Computed values

CdSbGaS4 (C2) / DFT (PBE) / cell volume (Z = 2): 370.3 Å³ / volume per atom: 26.45 Å³
TiMg2O4 (Cmmm) / r2SCAN meta-GGA / cell volume (14 atoms): 149.5 Å³
MnCd2Rb3Cl9 (P-3m1) / r²SCAN+U+rVV10 / cell volume (Z = 1): 404.2 Å³ / volume per atom: 26.95 Å³
CuKCl2 (R-3m) / DFT (PBEsol) / cell volume (hexagonal axes, 12 atoms): 423.0 Å³
HfSi2C3 (P3m1) / PET-MAD-S 1.6 (machine-learned potential) / cell volume: 145.9 Å³ / number of atoms in the cell: 12
Ni6PdRh2Fe3 (Pmm2) / HSE06 hybrid DFT / cell volume: 146.8 Å³ / number of atoms in the cell: 12
Al2GaScSiO8 (Cm) / SevenNet-0 (machine-learned potential) / cell volume (26 atoms): 276.0 Å³
RuLaBa2O6 (P-1) / DFT (PBEsol) (remark: not the ground state) / cell volume: 153.2 Å³ / number of formula units Z: 1
Cu3Pd (R-3m) / PET-OMat-S (machine-learned potential) / cell volume (hexagonal axes): 153.2 Å³ / number of formula units Z: 3
Ba3MgO4 (P21/m) / r2SCAN meta-GGA / cell volume (16 atoms): 288.2 Å³ / volume per atom: 18.01 Å³
FeSb3 skutterudite / r2SCAN meta-GGA / cell volume: 778.6 Å³ / number of formula units Z: 8
Rh6Sm2BC (Fm-3m) / mBEEF (remark: doubtful: the cell isn't fully relaxed) / cell volume: 588.2 Å³ / number of formula units Z: 4